Computed values

According to r²SCAN, Ti8Se3 (C2/m) has a total magnetic moment of 0.00 μB/formula unit.
At the r²SCAN+U level, IrVO4 (P21) shows a magnetic moment of 0.02 μB per formula unit.
At the GGA-PBE level, Rh2YbLa2 (Cmmm) shows a net magnetic moment of 0.00 μB per formula unit.
According to r²SCAN+rVV10, Al2WAs4 (Cm) has a magnetic moment of 0.01 μB per formula unit.
At the GGA-PBE level, HfTiCrN3 (Imm2) (remark: another spin order may be lower) shows a magnetic moment of 2.09 μB per formula unit.
At the r²SCAN+rVV10 level, GaSiS3 (P-31m) shows a total spin moment of 0.00 μB per formula unit.
At the BEEF-vdW level, C10H8Br2F2Sb2Ni (P-1) (remark: another spin order may be lower) shows a magnetic moment of 1.00 μB per formula unit.
According to r²SCAN, Cr23C6-type Al3Co20B6 has a total spin moment per formula unit of 23.08 μB.
According to r²SCAN+rVV10, monoclinic potassium hexabromotellurate (P21/c) has a magnetic moment of 0.00 μB per formula unit.
According to r²SCAN, CrFe2Al (F-43m) has a magnetic moment of 7.51 μB/formula unit.
At the r²SCAN level, Al2Ru3Pr5 (I213) (remark: 4f moments left out) shows a total magnetic moment of 0.00 μB per formula unit.
At the GGA-PBEsol level, CuCo (P63/mmc) (remark: another spin order may be lower) shows a magnetic moment of 1.52 μB/formula unit.
According to r²SCAN+U, Ti5Ba2O9 (Pmm2) has a total spin moment of 0.00 μB/formula unit.
According to r²SCAN, CoMo3V4 (P4/mmm) (remark: another spin order may be lower) has a magnetic moment per formula unit of 1.47 μB.
According to r²SCAN+rVV10, TiSe2O7 (P3) has a total magnetic moment of 0.00 μB per formula unit.
At the r²SCAN level, V5Ge2Si (I4/mcm) shows a magnetic moment of 0.00 μB per formula unit.